{"compound": "VFeSi₂O₆", "space_group": "Pbcn, orthorhombic", "method": "r²SCAN+U", "unit cell volume (40 atoms) [Å³]": 451.2}
{"compound": "GaTl₂KF₆", "space_group": "C2/m, monoclinic", "method": "r²SCAN+rVV10", "cell volume V (20 atoms) [Å³]": 331.0}
{"compound": "NiCoPd₂Ge₂", "space_group": "P4̄m2, tetragonal", "method": "r²SCAN", "volume of the unit cell [Å³]": 80.72, "number of atoms in the cell": 6}
{"compound": "NpLi₇S₆", "space_group": "R3, rhombohedral", "method": "r²SCAN", "conventional cell volume (hexagonal axes) [Å³]": 778.3, "number of formula units Z": 3}
{"compound": "Zr5TiMo12O47Se", "space_group": "P1", "method": "r²SCAN+rVV10", "cell volume (66 atoms) [Å³]": 1022}
{"compound": "Ga₂Sb₂Se₃Te₃", "space_group": "P2/m, monoclinic", "method": "r²SCAN+D3(BJ)", "cell volume [Å³]": 272.4, "number of atoms in the cell": 10}
{"compound": "GaNi₂SrSi", "space_group": "I4mm, tetragonal", "method": "PBE", "cell volume [Å³]": 178.5, "number of atoms in the cell": 10, "volume per atom [Å³]": 17.85}
{"compound": "half-Heusler BiNiMg", "method": "r²SCAN", "volume of the unit cell (12 atoms) [Å³]": 238.3}
{"compound": "GaNbZr", "space_group": "P4/nmm, tetragonal", "method": "r²SCAN", "conventional cell volume (Z = 2) [Å³]": 113.5}
{"compound": "OsZn4", "space_group": "P-3m1", "method": "PBEsol", "unit cell volume (5 atoms) [Å³]": 69.15, "volume per atom [Å³]": 13.83}
{"compound": "SnPb₂SeS₂", "space_group": "C2/c, monoclinic", "method": "vdW-DF-cx", "unit cell volume (Z = 4) [Å³]": 643.0, "volume per atom [Å³]": 26.79}
{"compound": "SiPb", "space_group": "F4̄3m, cubic", "method": "PBEsol", "cell volume V (Z = 4) [Å³]": 237.1, "volume per atom [Å³]": 29.63}
{"compound": "Al₂NaLiSe₄", "space_group": "Pmm2, orthorhombic", "method": "r²SCAN", "cell volume V [Å³]": 197.4, "number of formula units Z": 1}
{"compound": "stannite SnZnAg₂Te₄", "method": "r²SCAN+rVV10", "unit cell volume (Z = 2) [Å³]": 505.3, "volume per atom [Å³]": 31.58}
{"compound": "Ti₂W₂S₇Se", "space_group": "P3m1, trigonal", "method": "HSE06+D3(BJ)", "unit cell volume [Å³]": 211.7, "number of formula units Z": 1}
{"compound": "SbO₂(OH)·H₂O", "space_group": "Pc, monoclinic", "method": "r²SCAN+rVV10", "volume of the conventional unit cell [Å³]": 134.6, "number of atoms in the cell": 16}